Computed values

compound	space group	case	functional	remark	result
CaPdP2O7	Imma	-	DFT (r2SCAN)	-	volume 13 Å³ per atom
perovskite CaNbO3	-	600 K	DFT (r2SCAN)	-	lattice thermal conductivity (a) 3.0 W/(m K); lattice thermal conductivity (b) 3.1 W/(m K); lattice thermal conductivity (c) 3.1 W/(m K)
TaCo6Ti5	Cmmm, orthorhombic	-	DFT (r2SCAN)	-	density 7.919 g/cm³; mean distance to the nearest neighbour 2.588 Å; lattice constant a 4.243 Å; lattice constant b 12.73 Å; lattice constant c 6.008 Å; mean distance from the Ta site to its 14 nearest neighbours 2.781 Å
CdZnSi2P4	I-4, tetragonal	-	r2SCAN with spin–orbit coupling	-	undoped conductivity over relaxation time (a, 900 K) 0.00026 ×10¹⁸ per Ω m s; undoped conductivity over relaxation time (c, 900 K) 0.00023 ×10¹⁸ per Ω m s
CoPtGe	F-43m, cubic	fixed RhPtGe cell	DFT (PBEsol)	-	density of states within about 0.2 eV of the Fermi level 0.682 states/eV per atom; mean Fermi velocity 4.364 10⁵ m/s; largest spin moment on one atom 0.000 μB
PtBi2	P31m, trigonal	-	DFT (r2SCAN)	-	formation energy -0.2 eV per atom
Sr3Ga3Ge2NbO14	P321, trigonal	-	DFT (r2SCAN)	-	rms displacement along one axis at 298 K (Sr) 0.088 Å; rms displacement along one axis at 298 K (Ga) 0.076 Å; rms displacement along one axis at 298 K (Ge) 0.074 Å; rms displacement along one axis at 298 K (Nb) 0.072 Å; rms displacement along one axis at 298 K (O) 0.098 Å
CH3O3PPb	R-3, rhombohedral	-	r2SCAN+rVV10	-	elastic constant (C11) 19.6 GPa; elastic constant (C12) 5.4 GPa; elastic constant (C13) 5.3 GPa; elastic constant (C33) 93.9 GPa; elastic constant (C44) 9.2 GPa; elastic constant (C14) 0.3 GPa
Cu2AuTaSe4	P-42m, tetragonal	temperature: 300	Boltzmann equation in PET-MAD, on a structure that the potential relaxed and DFT didn't	-	mean width of the phonons, as a share of their frequency, at 300 K by the Boltzmann equation in a learned potential 15.93 %
CrSnF4	C2/c	-	r2SCAN+U	-	magnetic moment 0.0 μB per atom
C2/m Ga2O3(100) on C2/c SrGa4O7(100)	-	-	r2SCAN+rVV10	-	work of separation 1.48 J/m²; shortest distance across 1.94 Å; interface dipole -1.35 eV
BaCuZn2Ga	Imm2, orthorhombic	fixed BaAgZn2Ga cell	hybrid DFT (HSE06)	-	density of states within about 0.2 eV of the Fermi level 0.374 states/eV per atom
MnFe2Co3(010) surface	Cmmm, orthorhombic	6.0 Å slab	DFT (PBEsol)	-	mean distance to the nearest neighbour 2.379 Å; distance between the film's outermost nuclei 4.026 Å; shortest distance between two atoms 2.347 Å
AgInNpS4	Imma, orthorhombic	-	r2SCAN shifted to the HSE06 gap	-	refractive index at 589 nm (along a) 2.70; refractive index at 589 nm (along b) 2.88; refractive index at 589 nm (along c) 2.76
SbOF	Pbca, orthorhombic	-	r2SCAN+rVV10	-	shear modulus 18.9 GPa; Young's modulus 46.8 GPa; Poisson ratio 0.24; density 5.38 g/cm³; hydrostatic bulk modulus 27.3 GPa; universal anisotropy index 0.93
Fr2PbO3	Cmcm, orthorhombic	-	DFT (r2SCAN)	-	mean Bader charge (Fr) 0.85 e; mean Bader charge (Pb) 1.91 e; mean Bader charge (O) -1.20 e
CeMn2SnO6	R3, rhombohedral	-	r2SCAN+U	-	energy above hull 78 meV/atom; density 6.01 g/cm³
MgV3(P2O7)2	P21/c, monoclinic	-	r2SCAN+U	-	electrons per atom (filled shells, V 3d) 3.5; band centre from the valence band top (filled shells, V 3d) -1.03 eV; electrons per atom (filled shells, P 3p) 1.0; band centre from the valence band top (filled shells, P 3p) -8.06 eV; electrons per atom (filled shells, O 2p) 4.9; band centre from the valence band top (filled shells, O 2p) -5.92 eV
Sr2Cu4Sb3As	P-4m2, tetragonal	-	DFT (r2SCAN)	-	absorption of a small sphere in water (400 to 700 nm) 13 μm²/μm³; absorption of a small sphere in water (700 to 1350 nm) 11 μm²/μm³
PuB6	Pm-3m, cubic	-	DFT (r2SCAN)	-	interband ε2 (3 eV) 7.0; interband ε2 (5 eV) 8.9
Hf2VMn3	R-3m, rhombohedral	-	DFT (r2SCAN)	-	interband ε2 (3 eV) 18; interband ε2 (5 eV) 8.5
Pd8In2P	P4/mmm, tetragonal	-	DFT (r2SCAN)	-	electrons per atom (filled shells, Pd 4d) 9.3; band centre from the Fermi level (filled shells, Pd 4d) -2.86 eV; electrons per atom (filled shells, In 5s) 1.1; band centre from the Fermi level (filled shells, In 5s) -6.03 eV; electrons per atom (filled shells, In 5p) 1.9; band centre from the Fermi level (filled shells, In 5p) -3.67 eV
MgNiAs	R-3m, rhombohedral	-	DFT (r2SCAN)	-	mean interband ε2 from 800 to 2500 nm 12
Sr3Sc2O5S	P4/mmm	+2.25% biaxial strain in the (001) plane	DFT (PBEsol)	without LO-TO splitting	highest zone-center phonon 736 cm⁻¹